Simulation summary

Calculations on PrIrIn5 (space group P4/mmm) with r²SCAN yield a states at Fermi level with spin-orbit coupling of 0.27 per eV per atom.
Calculations on hexagonal SnRhDy (space group P-62m) with r²SCAN yield a states at Fermi level with spin-orbit coupling of 0.58 per eV per atom.
With r2SCAN+rVV10, we obtain for rhombohedral In2Sb3 (space group R-3m) a states at Fermi level with spin-orbit coupling of 0.39 per eV per atom.
Calculations on cubic AuNi4Tb (space group F-43m) with r²SCAN (remark: 4f levels left out) yield a states at Fermi level with spin-orbit coupling of 0.86 per eV per atom.
With r2SCAN+rVV10, we obtain for monoclinic NiNb2Te2Se4 (space group C2/m) a states at Fermi level with spin-orbit coupling of 0.25 per eV per atom.
Calculations on tetragonal ScCaSb (space group P4/nmm) with r2SCAN+rVV10 yield a states at Fermi level with spin-orbit coupling of 0.24 per eV per atom.
Calculations on AcCoGeH (space group P4/nmm) with r²SCAN yield a states at Fermi level with spin-orbit coupling of 0.40 per eV per atom.
With r²SCAN, we obtain for rhombohedral Au12Pd5Ca2 (space group R-3m) a states at Fermi level with spin-orbit coupling of 0.31 per eV per atom.
Calculations on monoclinic AuRhBa4 (space group P2_1/c) with r²SCAN yield a states at Fermi level with spin-orbit coupling of 0.39 per eV per atom.
With r2SCAN+rVV10, we obtain for tetragonal Bi4AuPt3Ba2 (space group P-4m2) a states at Fermi level with spin-orbit coupling of 0.49 per eV per atom.
Calculations on CsHgPu2Cl8 (space group P2/m) with r2SCAN+rVV10 yield a states at Fermi level with spin-orbit coupling of 0.90 per eV per atom.
With r2SCAN+rVV10, we obtain for monoclinic Bi5Ba5Sb2 (space group C2/m) a states at Fermi level with spin-orbit coupling of 0.36 per eV per atom.
With r²SCAN, we obtain for tetragonal BiAu2Ag (space group P4/mmm) a states at Fermi level with spin-orbit coupling of 0.35 per eV per atom.
With r²SCAN, we obtain for Ba3Pd3Sn (space group Cmcm) a states at Fermi level with spin-orbit coupling of 0.61 per eV per atom.
With r²SCAN, we obtain for PtSc6S4 (space group Cmcm) a states at Fermi level with spin-orbit coupling of 0.45 per eV per atom and a cohesive energy with spin-orbit coupling of 5.54 eV/atom.
Calculations on cubic PtRuP (space group F-43m) with r²SCAN yield a states at Fermi level with spin-orbit coupling of 0.32 per eV per atom and a cohesive energy with spin-orbit coupling of 5.40 eV/atom.
With r2SCAN+rVV10, we obtain for monoclinic SbP2 (space group C2/m) a states at Fermi level with spin-orbit coupling of 0.11 per eV per atom.
Calculations on monoclinic Ni2U3P4 (space group C2/m) with r²SCAN yield a states at Fermi level with spin-orbit coupling of 0.79 per eV per atom.
With r²SCAN, we obtain for Ca2Au5Zn12 (space group R-3m) a states at Fermi level with spin-orbit coupling of 0.29 per eV per atom.
Calculations on monoclinic La4Sb2PN2 (space group C2/m) with r2SCAN+rVV10 yield a states at Fermi level with spin-orbit coupling of 0.27 per eV per atom.
Calculations on Y6IrGe2 (space group P-62m) with r²SCAN yield a states at Fermi level with spin-orbit coupling of 0.60 per eV per atom.
With r²SCAN, we obtain for Gd3SnO (space group Pm-3m) a states at Fermi level with spin-orbit coupling of 0.60 per eV per atom.
With r²SCAN, we obtain for tetragonal In6PtY (space group P4/mmm) a states at Fermi level with spin-orbit coupling of 0.21 per eV per atom.
With r²SCAN, we obtain for tetragonal In6AuLa (space group P4/mmm) a states at Fermi level with spin-orbit coupling of 0.24 per eV per atom.
With r²SCAN, we obtain for orthorhombic Sn2InAu (space group Cmcm) a states at Fermi level with spin-orbit coupling of 0.41 per eV per atom.
Calculations on monoclinic AuPt8Ni2 (space group C2/m) with r²SCAN yield a states at Fermi level with spin-orbit coupling of 0.87 per eV per atom.
Calculations on tetragonal ZnPt2Pd (space group P4/mmm) with r²SCAN yield a states at Fermi level with spin-orbit coupling of 0.67 per eV per atom.
Calculations on orthorhombic U2PaS6 (space group Immm) with r²SCAN yield a states at Fermi level with spin-orbit coupling of 0.45 per eV per atom.
Calculations on TiTa2C3 (space group Immm) with r²SCAN yield a states at Fermi level with spin-orbit coupling of 0.29 per eV per atom and a cohesive energy with spin-orbit coupling of 7.93 eV/atom.
With r²SCAN, we obtain for cubic Fe2W (space group Fd-3m) a states at Fermi level with spin-orbit coupling of 0.92 per eV per atom and a cohesive energy with spin-orbit coupling of 5.46 eV/atom.
Calculations on tetragonal TaTi2Zr (space group P4/mmm) with r²SCAN yield a states at Fermi level with spin-orbit coupling of 0.94 per eV per atom and a cohesive energy with spin-orbit coupling of 5.55 eV/atom.
With r²SCAN, we obtain for Sr3CaPt2 (space group C2/m) a states at Fermi level with spin-orbit coupling of 0.32 per eV per atom.